PBE+D3(BJ) gives Mo4S3Se5 (space group P3m1, no. 156) a conventional cell volume of 225.3 Å³, a number of formula units Z of 1 and a volume per atom of 18.78 Å³.
PBEsol predicts that zinc disulfide (space group Pa-3, no. 205) has a conventional cell volume of 204.2 Å³ and a number of atoms in the cell of 12.
r²SCAN predicts that Cu4O5 (space group C2/c, no. 15) has a unit cell volume of 382.3 Å³, a number of formula units Z of 4 and a volume per atom of 10.62 Å³.
r²SCAN predicts that Sc2IrO6 (space group P312, no. 149) has a unit cell volume of 104.2 Å³ and a number of atoms in the cell of 9.
r2SCAN+D4 predicts that monoclinic zinc molybdate has a cell volume (12 atoms) of 129.6 Å³.
SevenNet-l3i5 (machine-learned potential) gives ScRbO2 (space group R-3m, no. 166) a volume of the conventional unit cell (hexagonal axes) of 180.8 Å³, a number of formula units Z of 3 and a volume per atom of 15.07 Å³.
PBEsol predicts that TaAu2 (space group P6/mmm, no. 191) has a cell volume of 51.00 Å³, a number of atoms in the cell of 3 and a volume per atom of 17.00 Å³.
PBEsol gives LaPbSOCl (space group Pm, no. 6) a cell volume V (10 atoms) of 251.9 Å³.
r²SCAN predicts that Pt3In (space group I4/mmm, no. 139) has a cell volume V of 130.4 Å³ and a number of atoms in the cell of 8.
r²SCAN gives Mg2CdZnO4 (space group Cm, no. 8) a cell volume V (16 atoms) of 206.0 Å³ and a volume per atom of 12.87 Å³.
r²SCAN gives Cu4TiSiSe2Te4 (space group Cm, no. 8) a unit cell volume of 569.7 Å³, a number of formula units Z of 2 and a volume per atom of 23.74 Å³.
r²SCAN predicts that CdHgSe2 (space group Cm) has a cell volume of 467.1 Å³ and a number of formula units Z of 4.
r²SCAN gives CaPb2IrO6 (space group P2_1/c, no. 14) a unit cell volume of 278.8 Å³ and a number of atoms in the cell of 20.
MACE-MPA-0 (machine-learned potential) gives Cs2O8IBr (space group I-4m2) a unit-cell volume of 564.4 Å³ and a number of atoms in the cell of 24.
PBEsol predicts that PbGeSi3 (space group Imm2) has a unit cell volume of 477.6 Å³ and a number of formula units Z of 4.
PBEsol predicts that Mo3Cr3Sn2 (space group R32) has a volume of the conventional unit cell (hexagonal axes) of 355.2 Å³ and a number of atoms in the cell of 24.
r2SCAN+SOC predicts that InSb3N2As2 (space group P3m1, no. 156) has a volume of the conventional unit cell of 215.2 Å³, a number of formula units Z of 1 and a volume per atom of 26.90 Å³.
SevenNet-0 (machine-learned potential) predicts that PtSn4 (space group Ccce) has a conventional cell volume (Z = 4) of 496.2 Å³ and a volume per atom of 24.81 Å³.
r2SCAN+rVV10 predicts that PtRhTe3 (space group P6_3mc, no. 186) has a conventional cell volume (Z = 2) of 228.4 Å³.
r²SCAN gives Ni2MnGa (space group Fm-3m) a unit cell volume of 192.0 Å³ and a number of formula units Z of 4.
PBEsol predicts that Ti2TaGe2 (space group P4/mbm) has a cell volume of 156.9 Å³ and a number of atoms in the cell of 10.
LDA predicts that BeCu2GeTe4 (space group I-4, no. 82) has a cell volume of 386.4 Å³ and a number of atoms in the cell of 16.
r²SCAN predicts that Cs2TlSbF6 (space group R3, no. 146) has a unit cell volume (hexagonal axes, 30 atoms) of 671.4 Å³.
HSE06 predicts that Eu3InO (space group Pm-3m, no. 221) has a unit cell volume (5 atoms) of 135.6 Å³.